Calculations on orthorhombic InPd₂ (Pnma, #62) with r2SCAN yield a cell volume per atom of 16.5 Å³/atom.

With r2SCAN+rVV10, we obtain for triclinic C₁₂H₁₁Cl₂N₅O₂ (P-1, #2) a number of electrons in occupied 2p states per N atom of 3.4, an occupied N 2p band center relative to the valence band maximum of -4.40 eV, a number of electrons in occupied 3p states per Cl atom of 5.0 and an occupied Cl 3p band center relative to the valence band maximum of -3.14 eV.

With r2SCAN+rVV10, we obtain for monoclinic PtRhSb₆ (C2/m, #12) an average atomic basin volume of rhodium from Bader analysis of 19.8 Å³, an average atomic basin volume of platinum from Bader analysis of 23.5 Å³ and an average atomic basin volume of antimony from Bader analysis of 26.8 Å³.

With HSE06, we obtain for the XPS Te 3d5/2 signal of rhombohedral ordered Mg₀.₅Cd₀.₅Te (R3m, #160) a core-level binding energy referenced to the VBM of 568.68 eV.

With r2SCAN+rVV10, we obtain for a-Si₃₂Sb₃₃Te₃₅ (at.%) (remark: a learned potential made the glass) a dens. of 4.975 g/cm³, a Young's modulus E of 31.703 GPa, an average coordination number of 3.033, a bond length averaged over all bonds of 2.649 angstrom and a formation energy of 0.090 eV/atom.

Calculations on ZnAlAsS (R3m) with r2SCAN+rVV10 yield a crystallographic density Dx of 3.93 g/cm³, a decomposition energy ΔEd (compound minus competing phases) of 2 meV/atom and an E_coh of 3.67 eV/atom.

Calculations on trigonal V₂Mg₆O₉ (P-31m, #162) with HSE06 yield a formation energy per atom of -2.76 eV/atom.

Calculations on Zr10Sn3Sb3 (P-62m) with r2SCAN yield an imaginary part of the interband dielectric function at 3 eV of 11 and an imaginary part of the interband dielectric function at 5 eV of 11.

Calculations on a hexagonal LaCu₂(10-11)/cubic NiAl(110) junction with r2SCAN+rVV10 yield a work of separation of 2.58 J/m^2, a shortest nearest-neighbour distance across the interface of 2.37 angstrom and a contact potential difference Φ(film) − Φ(substrate) of -1.72 eV.

Calculations on monoclinic HgSn₂Cd₂Te₅ (Cm, #8) with PET-OMAD-S (machine-learned potential) yield a formation energy per atom of -0.25 eV/atom.

Calculations on Ag4ZnGa4 (I4/mmm) with r2SCAN yield a principal EFG component Vzz at the Ga site of -0.54 ×10²¹ V/m², a η of the EFG at Ga of 0.81, a size of the Ga NMR quadrupolar coupling CQ of 2.22 MHz and a highest ν_NQR(Ga) of 1.23 MHz.

With r2SCAN, we obtain for monoclinic TaInBaO₅ (C2/c, #15) (remark: elastically unstable) a 44 component of the elastic stiffness tensor in Voigt notation of 10.3 GPa, a 55 component of the elastic stiffness tensor in Voigt notation of 68.5 GPa, a 66 component of the elastic stiffness tensor in Voigt notation of 32.2 GPa, a 15 component of the elastic stiffness tensor in Voigt notation of 57.1 GPa, a 25 component of the elastic stiffness tensor in Voigt notation of 10.6 GPa and a 35 component of the elastic stiffness tensor in Voigt notation of -14.2 GPa.